First-principles data

tetragonal elemental tin (Sn) in I4/mmm, no. 139 / r²SCAN / cell volume (8 atoms) 299.8 Å³